First-principles data

CsLiO2Cl in Cm, #8
functional: r²SCAN
lowest ω_opt(Γ) (< 0 if imaginary): 51.22 1/cm

ordered Sc0.25Al0.5Ga0.25N in Pmm2, #25, on the lattice of YAl2GaN4
functional: r²SCAN
lowest ω_opt(Γ) (< 0 if imaginary): 163.7 1/cm
average electronic part of the relative permittivity: 5.290
directionally averaged long-wavelength refractive index: 2.300

HfZn3 in P4/mmm
functional: LDA
lowest ω_opt(Γ) (< 0 if imaginary): 121.2 1/cm

Ag2Cu in I4/mcm
functional: EAM (force field)
lowest ω_opt(Γ) (< 0 if imaginary): 63.70 1/cm

red lead in Pbam, #55
functional: SevenNet-0 (machine-learned potential)
lowest ω_opt(Γ) (< 0 if imaginary): 32.63 1/cm

CaLaAsSe in R3m, #160
functional: PET-OMAD-S (machine-learned potential)
lowest ω_opt(Γ) (< 0 if imaginary): 104.5 1/cm

InAl2AsBi2 in P3m1, #156, on the lattice of InAl2AsSb2
functional: r²SCAN
lowest ω_opt(Γ) (< 0 if imaginary): 21.47 1/cm

Mn3FeNi2 in P4/mmm, #123, +3% biaxial strain in the (110) plane
functional: MEAM (force field)
lowest ω_opt(Γ) (< 0 if imaginary): 116.8 1/cm

SrPdF6 in Fm-3m, #225, +3% biaxial strain in the (001) plane
functional: r²SCAN
lowest ω_opt(Γ) (< 0 if imaginary): 24.30 1/cm
average electronic part of the relative permittivity: 2.115
directionally averaged long-wavelength refractive index: 1.454
optical anisotropy Δn (n_e − n_o): 0.004

Nb2TaVGe2 in Immm, #71
functional: GGA-PBEsol
lowest ω_opt(Γ) (< 0 if imaginary): 96.51 1/cm

BaCu2GeSe4 in I222, #23, +1.5% biaxial strain in the (001) plane, other dimensions held
functional: r²SCAN
lowest ω_opt(Γ) (< 0 if imaginary): 19.31 1/cm

cobalt monoboride in Pnma, #62, +1.6% biaxial strain in the (001) plane
functional: HSE06
lowest ω_opt(Γ) (< 0 if imaginary): 179.7 1/cm

SrLuAgSe3 in Cmcm, #63
functional: MACE-MPA-0 (machine-learned potential)
lowest ω_opt(Γ) (< 0 if imaginary): 39.32 1/cm

La2CP3 in Imm2, #44, on the lattice of La2B3C
functional: GGA-PBEsol
lowest ω_opt(Γ) (< 0 if imaginary): -301.6 1/cm

TaNbWRu in P4mm, #99
functional: GGA-PBEsol
lowest ω_opt(Γ) (< 0 if imaginary): 112.8 1/cm
phonon resistivity ρ_ph perpendicular to c at room temperature: 14.16 uOhm cm
phonon-limited electrical resistivity ρ_c at room temperature: 17.48 uOhm cm
EPC constant λ: 0.248
mean free path of electrons at room temperature: 14.15 nm

Sc3InGaN5 in R3m
functional: r²SCAN
lowest ω_opt(Γ) (< 0 if imaginary): 84.87 1/cm
300 K lattice thermal conductivity (LTC) transverse to the c axis: 8.304 W/mK